{"formula": "NiBr2", "sg": "R-3m", "xc": "LDA (VWN)", "remark": "other calculations of this phase find no net moment", "total magnetic moment [μB per formula unit]": 1.99}